At the r2SCAN level, ZnPtSbO6 (P-31c) shows a distance to the convex hull of 104 meV atom⁻¹, a cohesion energy of 4.07 eV/atom, a density of states at the Fermi energy of 0.34 per eV per atom, a γ_band of 7.20 mJ/(mol K²), a calculated density of 7.81 g/cc and a spin-orbit-corrected formation energy per atom of -1.104 eV/atom.

According to r2SCAN+rVV10, amorphous Te0.64As0.21Ge0.15 (remark: a learned potential made the glass) has a vibrational entropy S_vib at 300 K of 5.64 k_B per atom and a phonon zero-point energy of 20.7 meV atom⁻¹.

According to r2SCAN, BaSr2Si3O9 (P-1) has a phonon contribution to the entropy (T = 50 K) of 27 J/(mol K), a phonon contribution to the entropy (T = 100 K) of 86 J/(mol K), a phonon contribution to the entropy (T = 200 K) of 200 J/(mol K), a phonon contribution to the entropy (T = 298 K) of 294 J/(mol K), a phonon contribution to the entropy (T = 600 K) of 504 J/(mol K) and a phonon contribution to the entropy (T = 1000 K) of 681 J/(mol K).

According to PBEsol, Sc2AsSe (Pmmn) has a softest optical mode frequency at q = 0 (negative if unstable) of 86.97 1/cm, a linear CTE α_avg (300 K) of 11.39 ppm/K, a Grüneisen coefficient at a temperature of 300 K of 1.553, an isobaric heat capacity C_p at T = 300 K of 95.92 J/(mol K) and an entropy at 298.15 K of 125.04 J/(mol K).

According to r2SCAN+rVV10, MgCuSn2As4 (I-4) has a distance to the convex hull of 63 meV atom⁻¹, a cohesion energy of 3.32 eV/atom, a density of states at the Fermi energy of 0.43 per eV per atom, a γ_band of 8.08 mJ/(mol K²), a calculated density of 5.10 g/cc and a spin-orbit-corrected formation energy per atom of -0.175 eV/atom.

At the r2SCAN+U level, CaVP4O12 (C2/c) shows a molar heat capacity at constant volume at 50 K of 45 J/(mol K), a molar heat capacity at constant volume at 100 K of 113 J/(mol K), a molar heat capacity at constant volume at 200 K of 218 J/(mol K), a molar heat capacity at constant volume at 298 K of 284 J/(mol K), a molar heat capacity at constant volume at 600 K of 380 J/(mol K) and a molar heat capacity at constant volume at 1000 K of 419 J/(mol K).

According to r2SCAN+rVV10, KMnBi (P4/nmm) has a molar heat capacity at constant volume at 50 K of 36.6 J/(mol K), a molar heat capacity at constant volume at 100 K of 60.0 J/(mol K), a molar heat capacity at constant volume at 200 K of 70.5 J/(mol K), a molar heat capacity at constant volume at 298 K of 72.9 J/(mol K), a molar heat capacity at constant volume at 600 K of 74.4 J/(mol K) and a molar heat capacity at constant volume at 1000 K of 74.7 J/(mol K).

At the r2SCAN level, CrAu5 (Amm2) shows a distance to the convex hull of 38 meV atom⁻¹, a cohesion energy of 3.46 eV/atom, a density of states at the Fermi energy of 0.29 per eV per atom, a γ_band of 4.08 mJ/(mol K²), a calculated density of 16.63 g/cc and a spin-orbit-corrected formation energy per atom of -0.034 eV/atom.

According to r2SCAN+rVV10, silicon(IV) selenide (SiSe2) (P21/c) has a phonon contribution to the entropy (T = 50 K) of 17.1 J/(mol K), a phonon contribution to the entropy (T = 100 K) of 39.9 J/(mol K), a phonon contribution to the entropy (T = 200 K) of 74.7 J/(mol K), a phonon contribution to the entropy (T = 298 K) of 99.6 J/(mol K), a phonon contribution to the entropy (T = 600 K) of 148.5 J/(mol K) and a phonon contribution to the entropy (T = 1000 K) of 186.0 J/(mol K). Experiment gives SiSe2 (phase not stated) a standard entropy of 94.2 J/(mol K) (298 K).

At the r2SCAN level, Y2Mn4Zn3C3 (C2/c) shows a distance to the convex hull of 17 meV atom⁻¹, a cohesion energy of 4.31 eV/atom, a density of states at the Fermi energy of 0.37 per eV per atom, a γ_band of 10.3 mJ/(mol K²) and a calculated density of 6.35 g/cc.

According to r2SCAN, C14 SrMg2 (P63/mmc) has a distance to the convex hull of 0.0 meV atom⁻¹, a cohesion energy of 1.85 eV/atom, a density of states at the Fermi energy of 0.67 per eV per atom, a γ_band of 4.71 mJ/(mol K²) and a calculated density of 2.40 g/cc.

At the r2SCAN level, Ca5YMg6 (Immm) shows a distance to the convex hull of 19 meV atom⁻¹, a cohesion energy of 2.15 eV/atom, a density of states at the Fermi energy of 0.76 per eV per atom, a γ_band of 21.6 mJ/(mol K²) and a calculated density of 1.97 g/cc.

According to r2SCAN+rVV10, amorphous Ge0.44Se0.35Te0.21 (remark: a learned potential made the glass) has a vibrational entropy S_vib at 300 K of 5.10 k_B per atom and a phonon zero-point energy of 24.3 meV atom⁻¹.

According to r2SCAN, Ca8GaSn2 (C2/m) has a distance to the convex hull of 52 meV atom⁻¹, a cohesion energy of 2.85 eV/atom, a density of states at the Fermi energy of 0.44 per eV per atom, a γ_band of 11.4 mJ/(mol K²), a calculated density of 2.93 g/cc and a spin-orbit-corrected formation energy per atom of -0.483 eV/atom.

According to PBEsol+DMFT, Ni4Ag3 (I4/mmm) has a γ of 81.69 mJ/(mol K²).

According to r2SCAN+rVV10, amorphous silicon-boron (66 at.% Si and 34 at.% B, 2.258 g/cm3) (remark: a learned potential made the glass) has a vibrational entropy S_vib at 300 K of 2.03 k_B per atom and a phonon zero-point energy of 74.6 meV atom⁻¹.